r2SCAN with HSE06 band edges predicts that an O_i center in Pb6B10O21 in P-1, #2 (at the defect's most favorable μ limit) (remark: further charges may be stable) has a formation energy at the VBM for charge state +2 of 1.43 eV, a formation energy at the VBM for charge state +1 of 2.00 eV, a formation energy at the VBM for charge state 0 of 2.48 eV, a formation energy at the VBM for charge state -1 of 3.83 eV and a formation energy at the VBM for charge state -2 of 5.67 eV.

r2SCAN with HSE06 band edges gives a Li_Be center in CdBeS2 in I-42d, #122 (at the defect's most favorable μ limit) a formation energy at the VBM for charge state +1 of 1.12 eV, a formation energy at the VBM for charge state 0 of 1.28 eV and a formation energy at the VBM for charge state -1 of 1.87 eV.

r2SCAN with HSE06 band edges predicts that an In_Si center in α-trisilicon tetranitride (6c site at fractional coordinates (0.08, 0.51, 0), growth optimized for forming this defect) (remark: further charges may be stable) has a formation energy at the VBM for charge state +1 of 4.14 eV, a formation energy at the VBM for charge state 0 of 4.53 eV and a formation energy at the VBM for charge state -1 of 5.53 eV.

r2SCAN+rVV10 with HSE06 band edges gives an Y_Cd center in AgCdInS3 in Cm, #8 (at the defect's most favorable μ limit) a formation energy at the VBM for charge state +1 of 0.61 eV and a formation energy at the VBM for charge state 0 of 1.84 eV.

r2SCAN+rVV10 with HSE06 band edges predicts that Sn on Te's site in β-TeO2 in Pbca (in the growth that favours it most) (remark: further charges may be stable) has a formation energy at the VBM for charge state 0 of 2.01 eV, a formation energy at the VBM for charge state -1 of 4.32 eV and a formation energy at the VBM for charge state -2 of 6.62 eV.

r2SCAN with HSE06 band edges predicts that an O_i center in ZrO2 (zirconium(IV) oxide) in P42/nmc, #137 (at the defect's most favorable μ limit) has a formation energy at the VBM for charge state -2 of 7.90 eV.

r2SCAN with HSE06 band edges predicts that a Cl_O center in triclinic disilver dimolybdate (2i site at (0.17, 0.05, 0.67), in equilibrium with the host's decomposition products) has a formation energy at the VBM for charge state +1 of -0.07 eV, a formation energy at the VBM for charge state 0 of 2.13 eV and a formation energy at the VBM for charge state -1 of 5.88 eV.

r2SCAN+rVV10 with HSE06 band edges gives an O_Sb center in ordered Ga0.5Al0.5Sb in P-4m2, #115 (at the defect's most favorable μ limit) (remark: further charges may be stable) a formation energy at the VBM for charge state +1 of 2.79 eV, a formation energy at the VBM for charge state 0 of 3.44 eV and a formation energy at the VBM for charge state -1 of 3.80 eV.

r2SCAN+rVV10 with HSE06 band edges gives a V_Te center in As2Te2Se in R-3m, #166 (at the defect's most favorable μ limit) (remark: further charges may be stable) a formation energy at the VBM for charge state +2 of 0.12 eV and a formation energy at the VBM for charge state 0 of 1.22 eV.

r2SCAN+rVV10 with HSE06 band edges gives an Al_Sn center in MgHgSn2As4 in I-4, #82 (2b site (0, 0, 0.5), under growth conditions most favorable to the defect) a formation energy at the VBM for charge state 0 of 0.89 eV and a formation energy at the VBM for charge state -1 of 0.90 eV.

r2SCAN with HSE06 band edges predicts that a V_Al center in kyanite-type Al2GeO5 in P-1, #2 (most favourable growth environment for this defect, position 2i, (x, y, z) = (0.04, 0.32, 0.3)) (remark: further charges may be stable) has a formation energy at the VBM for charge state +2 of 4.90 eV, a formation energy at the VBM for charge state -2 of 9.74 eV and a formation energy at the VBM for charge state -3 of 13.12 eV.

r2SCAN with HSE06 band edges predicts that In on Mg's site in Mg2InSbN4 in Pmn21 (in equilibrium with the phases into which the crystal would decompose) (remark: further charges may be stable) has a formation energy at the VBM for charge state +1 of -1.45 eV.

r2SCAN with HSE06 band edges gives Ti vacancy in In2Ti2O7 in C2/m (in the growth that favours it most) (remark: further charges may be stable) a formation energy at the VBM for charge state +3 of 0.99 eV, a formation energy at the VBM for charge state +2 of 2.36 eV, a formation energy at the VBM for charge state +1 of 3.80 eV, a formation energy at the VBM for charge state 0 of 6.02 eV and a formation energy at the VBM for charge state -1 of 8.49 eV.

r2SCAN+rVV10 with HSE06 band edges predicts that Sb on Se's site in La10Se19 in P42/n (site 8g at 0.07 0.61 0.75, in the growth that favours it most) has a formation energy at the VBM for charge state -1 of 1.17 eV.

r2SCAN with HSE06 band edges gives a Si_N center in beta-strontium carbodiimide in R-3m, #166 (at the defect's most favorable μ limit) (remark: further charges may be stable) a formation energy at the VBM for charge state +2 of 1.65 eV, a formation energy at the VBM for charge state +1 of 2.97 eV, a formation energy at the VBM for charge state 0 of 4.75 eV and a formation energy at the VBM for charge state -1 of 7.30 eV.

r2SCAN with HSE06 band edges gives a C_O center in KScO2 in R-3m, #166 (at the defect's most favorable μ limit) (remark: further charges may be stable) a formation energy at the VBM for charge state -2 of 11.59 eV.